Simulation summary

r2SCAN+rVV10 gives LaInBi2 [P4/mmm] a unit cell volume (Z = 1) of 118.3 Å³ and a volume per atom of 29.57 Å³. B3LYP predicts that La10OSe14 [I41/acd] has a unit cell volume of 5662 Å³ and a number of formula units Z of 8. HSE gives Ba3SiS4O [R3m] a conventional cell volume (hexagonal axes) of 755.1 Å³ and a number of formula units Z of 3. r²SCAN predicts that GaFe9Lu2 [P-6m2] has a volume of the conventional unit cell of 175.8 Å³ and a number of atoms in the cell of 12. r2SCAN+rVV10 gives BiEuSr2Na3As2 [Amm2] a unit cell volume (Z = 2) of 506.3 Å³ and a volume per atom of 28.13 Å³. PET-OMAD-S (machine-learned potential) gives Sn5Si3 [Cm] a volume of the unit cell (16 atoms) of 459.3 Å³. r²SCAN predicts that Sr3As4O12 [Im-3m] has a conventional cell volume (38 atoms) of 443.5 Å³. HSE predicts that HgNi7 [Fm-3m] has a unit cell volume (32 atoms) of 393.7 Å³. r²SCAN gives Ni2AgSb [P4/mmm] a unit cell volume of 58.41 Å³ and a number of formula units Z of 1. r²SCAN predicts that HfGeCl6 [R3] has a volume of the conventional unit cell (hexagonal axes) of 687.8 Å³ and a number of atoms in the cell of 24. r²SCAN gives Fe4As3P [Pm] a conventional cell volume of 106.6 Å³, a number of atoms in the cell of 8 and a volume per atom of 13.32 Å³. rVV10 gives ScIn2BiTe6 [Cm] a unit cell volume (Z = 2) of 667.3 Å³. r2SCAN+SOC predicts that ZnCu2I2Cl2 [Cmm2] has a unit cell volume (14 atoms) of 370.0 Å³. GGA-PBEsol gives hexagonal La2O2S a cell volume V of 95.97 Å³ and a number of formula units Z of 1. AM05 gives TiRu4Nb3 [I4/mmm] a unit cell volume (Z = 2) of 241.0 Å³. r2SCAN+U gives ScNi2O3 [P21/m] a unit-cell volume of 136.1 Å³ and a number of formula units Z of 2.